Computed values

We ran r2SCAN on Ta₄Ir₅ in I4/mmm (remark: elastically unstable) and found that its elastic constant (C11) is 260 GPa, its elastic constant (C12) is 410 GPa, its elastic constant (C13) is 239 GPa, its elastic constant (C33) is 402 GPa, its elastic constant (C44) is 196 GPa and its elastic constant (C66) is 139 GPa.
We ran r²SCAN + SOC on niobium diantimonide in C2/m (remark: The undoped crystal's own electrons and holes change the coefficient by 10 μV/K or more up to 10²⁰ per cm³ at 300 K, up to 10²¹ at 600 K and up to 10²¹ at 900 K, and the second set's often at heavier doping and lower temperature too. Those values, of which some even have their sign reversed, hang on the overlap, and on giving electrons and holes the same relaxation time. HSE06 gives these bands no gap) and found that its undoped conductivity over relaxation time (best conducting, 300 K) is 31 ×10¹⁸ per Ω m s, its undoped conductivity over relaxation time (best conducting, 600 K) is 39 ×10¹⁸ per Ω m s, its undoped conductivity over relaxation time (best conducting, 900 K) is 48 ×10¹⁸ per Ω m s, its undoped conductivity over relaxation time (second, 300 K) is 27 ×10¹⁸ per Ω m s, its undoped conductivity over relaxation time (second, 600 K) is 32 ×10¹⁸ per Ω m s and its undoped conductivity over relaxation time (second, 900 K) is 37 ×10¹⁸ per Ω m s.
We ran r2SCAN on Ca₂Pd₃InGa₄ in P4̄m2 and found that its permittivity at 633 nm (ε1) is -13 and its permittivity at 633 nm (ε2) is 9.0.
When Ru₂IrO₆ in P321 is calculated with r2SCAN, the elastic constant (C11) is 378 GPa, the elastic constant (C12) is 237 GPa, the elastic constant (C13) is 212 GPa, the elastic constant (C33) is 254 GPa, the elastic constant (C44) is 155 GPa and the elastic constant (C14) is 20.0 GPa.
When Mg₈RuGa₂ in C2/m is calculated with r2SCAN, the bulk modulus is 51 GPa.
We ran HSE06 on Ra₂AsI in R3̄m and found that its computed band gap is 1.9 eV.
When Fe₂NiPdN in P4/mmm is calculated with r2SCAN, the plasma frequency is 3.38 eV, the rms Fermi velocity is 2.81 ×10⁵ m/s, the resistivity times mean free path is 13.9 ×10⁻¹⁶ Ω m², the lowest plasma frequency is 3.19 eV, the highest plasma frequency is 3.75 eV and the resistivity times mean free path along best axis is 10.6 ×10⁻¹⁶ Ω m².
We ran r²SCAN+U+rVV10 on Cs₂VCl₄F₂ in C2/m and found that its mean electron effective mass is 30.00 m_e.